Calculated properties

r²SCAN+rVV10 predicts that AgFe2GaTe4 (I-42m) has an elastic constant (C11) of 60.6 GPa, an elastic constant (C12) of 45.7 GPa, an elastic constant (C13) of 42.2 GPa, an elastic constant (C33) of 63.4 GPa, an elastic constant (C44) of 22.3 GPa and an elastic constant (C66) of 21.8 GPa.
DFT (r2SCAN) predicts that Y2Ir2Si (C2/c) has an elastic constant (C44) of 31.9 GPa, an elastic constant (C55) of 50.5 GPa, an elastic constant (C66) of 50.1 GPa, an elastic constant (C15) of -18.6 GPa, an elastic constant (C25) of 11.9 GPa and an elastic constant (C35) of -12.4 GPa.
DFT (r2SCAN) gives Ga9 Ni13 (C2/m) an elastic constant (C46) of 11.7 GPa.
DFT (r2SCAN) gives ordered IrGa0.5Al1.5 (Pmc2_1) an elastic constant (C44) of 103 GPa, an elastic constant (C55) of 115 GPa and an elastic constant (C66) of 106 GPa.
DFT (r2SCAN) predicts that Ni1 Pt2 Ta1 (Pmmn) has an elastic constant (C11) of 440 GPa, an elastic constant (C12) of 156 GPa, an elastic constant (C13) of 216 GPa, an elastic constant (C22) of 490 GPa, an elastic constant (C23) of 171 GPa and an elastic constant (C33) of 423 GPa.
DFT (r2SCAN) gives Ba3 Pd2 (R-3) an elastic constant (C11) of 30.4 GPa, an elastic constant (C12) of 11.1 GPa, an elastic constant (C13) of 17.3 GPa, an elastic constant (C33) of 41.6 GPa, an elastic constant (C44) of 12.1 GPa and an elastic constant (C14) of -0.4 GPa.
r²SCAN+rVV10 gives C30H22Br8Cd2N4O12 (P-1) an elastic constant (C24) of 0.6 GPa, an elastic constant (C25) of 1.1 GPa, an elastic constant (C26) of -5.9 GPa, an elastic constant (C34) of 3.3 GPa, an elastic constant (C35) of -3.2 GPa and an elastic constant (C36) of -0.5 GPa.
DFT (r2SCAN) gives lithium yttrium double molybdate (P-1) an elastic constant (C11) of 114 GPa, an elastic constant (C12) of 30.4 GPa, an elastic constant (C13) of 27.3 GPa, an elastic constant (C22) of 110 GPa, an elastic constant (C23) of 31.2 GPa and an elastic constant (C33) of 89.8 GPa.
r²SCAN+U gives Al1 Cr1 Ir1 O6 (P4_2nm) an elastic constant (C11) of 320 GPa, an elastic constant (C12) of 222 GPa, an elastic constant (C13) of 159 GPa, an elastic constant (C33) of 472 GPa, an elastic constant (C44) of 137 GPa and an elastic constant (C66) of 225 GPa.
DFT (r2SCAN) gives ordered Ba0.75Sr0.25Zn2 (P3m1) an elastic constant (C11) of 50.9 GPa, an elastic constant (C12) of 18.3 GPa, an elastic constant (C13) of 20.5 GPa, an elastic constant (C33) of 95.9 GPa, an elastic constant (C44) of 16.8 GPa and an elastic constant (C14) of 0.4 GPa.
r²SCAN+rVV10 predicts that C6H6IKO4S (P2_1/c) has an elastic constant (C44) of 9.9 GPa, an elastic constant (C55) of 7.8 GPa, an elastic constant (C66) of 7.6 GPa, an elastic constant (C15) of -0.8 GPa, an elastic constant (C25) of 1.0 GPa and an elastic constant (C35) of -0.5 GPa.
DFT (r2SCAN) predicts that C1 V3 Zn3 (Fd-3m) has an elastic constant (C11) of 320 GPa, an elastic constant (C12) of 105 GPa and an elastic constant (C44) of 114 GPa.
r²SCAN+rVV10 and r²SCAN gives Cu1 Sc1 Te2 (R3m) an elastic constant (C11) of 93.7 GPa, an elastic constant (C12) of 39.1 GPa, an elastic constant (C13) of 43.4 GPa, an elastic constant (C33) of 135 GPa, an elastic constant (C44) of 20.3 GPa and an elastic constant (C14) of -4.8 GPa.
r²SCAN+rVV10 predicts that Ag1 Sb1 Sn2 Te4 (P2/m) has an elastic constant (C44) of 30.7 GPa, an elastic constant (C55) of 32.3 GPa, an elastic constant (C66) of 24.5 GPa, an elastic constant (C15) of -15.9 GPa, an elastic constant (C25) of 13.9 GPa and an elastic constant (C35) of -2.8 GPa.
r²SCAN+rVV10 predicts that Cl2 I2 Th1 (C2/m) (remark: elastically unstable) has an elastic constant (C46) of -1.2 GPa.
r²SCAN+rVV10 predicts that CuAu-I ordered In0.5Ga0.5As (P-4m2) has an elastic constant (C11) of 121 GPa, an elastic constant (C12) of 26.5 GPa, an elastic constant (C13) of 50.4 GPa, an elastic constant (C33) of 101 GPa, an elastic constant (C44) of 46.8 GPa and an elastic constant (C66) of 24.1 GPa.
DFT (r2SCAN) gives N3 Y2 Zr2 (C2/m) an elastic constant (C11) of 273 GPa, an elastic constant (C12) of 80.8 GPa, an elastic constant (C13) of 104 GPa, an elastic constant (C22) of 304 GPa, an elastic constant (C23) of 82.3 GPa and an elastic constant (C33) of 336 GPa.
r²SCAN+U gives SrMoO3 (P21/m) an elastic constant (C44) of 65.4 GPa, an elastic constant (C55) of 108 GPa, an elastic constant (C66) of 65.0 GPa, an elastic constant (C15) of 12.2 GPa, an elastic constant (C25) of -3.0 GPa and an elastic constant (C35) of 10.0 GPa.
DFT (r2SCAN) predicts that Ca1 In1 Pd6 (P-6m2) has an elastic constant (C11) of 170 GPa, an elastic constant (C12) of 118 GPa, an elastic constant (C13) of 97.3 GPa, an elastic constant (C33) of 218 GPa and an elastic constant (C44) of 30.5 GPa.
DFT (r2SCAN) predicts that inverse Heusler Fe2CoAl has an elastic constant (C11) of 194 GPa, an elastic constant (C12) of 153 GPa and an elastic constant (C44) of 128 GPa.
DFT (r2SCAN) predicts that Ga5 Mn2 Ta1 (I4/mmm) has an elastic constant (C11) of 211 GPa, an elastic constant (C12) of 74.8 GPa, an elastic constant (C13) of 81.2 GPa, an elastic constant (C33) of 142 GPa, an elastic constant (C44) of 63.5 GPa and an elastic constant (C66) of 91.4 GPa.
DFT (r2SCAN) predicts that Fe2NiCu (Pmmm) has an elastic constant (C11) of 338 GPa, an elastic constant (C12) of 139 GPa, an elastic constant (C13) of 59.2 GPa, an elastic constant (C22) of 271 GPa, an elastic constant (C23) of 131 GPa and an elastic constant (C33) of 355 GPa.
DFT (r2SCAN) predicts that In3 O7 V1 (Cmcm) has an elastic constant (C11) of 296 GPa, an elastic constant (C12) of 89.8 GPa, an elastic constant (C13) of 134 GPa, an elastic constant (C22) of 202 GPa, an elastic constant (C23) of 112 GPa and an elastic constant (C33) of 445 GPa.
r²SCAN+U predicts that Co3 O14 P4 (P2_1/c) has an elastic constant (C44) of 62.5 GPa, an elastic constant (C55) of 50.4 GPa, an elastic constant (C66) of 52.9 GPa, an elastic constant (C15) of 12.1 GPa, an elastic constant (C25) of -2.7 GPa and an elastic constant (C35) of 15.3 GPa.
DFT (r2SCAN) predicts that C1 Hf1 Zr1 (C2/m) has an elastic constant (C11) of 226 GPa, an elastic constant (C12) of 53.0 GPa, an elastic constant (C13) of 78.5 GPa, an elastic constant (C22) of 284 GPa, an elastic constant (C23) of 77.4 GPa and an elastic constant (C33) of 255 GPa.
DFT (r2SCAN) predicts that Au4 Ga3 Sn3 (P3m1) has an elastic constant (C11) of 106 GPa, an elastic constant (C12) of 73.5 GPa, an elastic constant (C13) of 61.4 GPa, an elastic constant (C33) of 128 GPa, an elastic constant (C44) of 19.7 GPa and an elastic constant (C14) of -1.5 GPa.
DFT (r2SCAN) predicts that Mg2 Sr1 Y1 (P4/mmm) has an elastic constant (C11) of 40.0 GPa, an elastic constant (C12) of 26.4 GPa, an elastic constant (C13) of 23.5 GPa, an elastic constant (C33) of 43.7 GPa, an elastic constant (C44) of 26.3 GPa and an elastic constant (C66) of 35.9 GPa.
DFT (r2SCAN) gives Ca4 O19 Ta6 (I23) an elastic constant (C11) of 207 GPa, an elastic constant (C12) of 50.4 GPa and an elastic constant (C44) of 17.0 GPa.
r²SCAN+rVV10 gives In6 S2 Se3 (R-3m) an elastic constant (C11) of 77.6 GPa, an elastic constant (C12) of 34.0 GPa, an elastic constant (C13) of 31.7 GPa, an elastic constant (C33) of 49.4 GPa, an elastic constant (C44) of 20.6 GPa and an elastic constant (C14) of -7.8 GPa.
DFT (r2SCAN) predicts that L1₁-ordered PtCu has an elastic constant (C11) of 368 GPa, an elastic constant (C12) of 152 GPa, an elastic constant (C13) of 148 GPa, an elastic constant (C33) of 342 GPa, an elastic constant (C44) of 61.2 GPa and an elastic constant (C14) of -25.4 GPa.
DFT (r2SCAN) predicts that Au1 C1 N1 Ti3 (P-3m1) has an elastic constant (C11) of 367 GPa, an elastic constant (C12) of 114 GPa, an elastic constant (C13) of 124 GPa, an elastic constant (C33) of 354 GPa, an elastic constant (C44) of 76.4 GPa and an elastic constant (C14) of -4.5 GPa.
DFT (r2SCAN) gives Mg4 Ni1 Sc5 (P4/mmm) an elastic constant (C11) of 107 GPa, an elastic constant (C12) of 21.4 GPa, an elastic constant (C13) of 49.2 GPa, an elastic constant (C33) of 64.6 GPa, an elastic constant (C44) of 52.1 GPa and an elastic constant (C66) of 20.2 GPa.